Calculated properties

Q: What does r2SCAN+rVV10 give for C₁₂H₁₆K₂N₁₂O₁₆Zn [C2/m, monoclinic]?
A: The bulk modulus is 33 GPa.

Task: estimate the DFT (PBEsol) result for Co2RhNi3Zn6 [Immm].
Answer: bulk modulus 183 GPa

Task: estimate the DFT (PBEsol) result for InAl₃Ga₃P₄Sb₃ [Cm, monoclinic].
Answer: bulk modulus 65 GPa

Q: What does DFT (r2SCAN) give for MgZr₂In₃ [Cmmm, orthorhombic]?
A: The bulk modulus is 87 GPa.